| Crystal | Symmetry | Case | Theory | Maximum power factor divided by relaxation time at 300 K [×10¹⁰ W/(m K² s)] | Maximum power factor divided by relaxation time at 600 K [×10¹⁰ W/(m K² s)] | Maximum power factor divided by relaxation time at 900 K [×10¹⁰ W/(m K² s)] |
|---|---|---|---|---|---|---|
| InLaTeO₆ | P312 | electron transport | r2SCAN with spin–orbit coupling | 2.9 | 7.8 | 13 |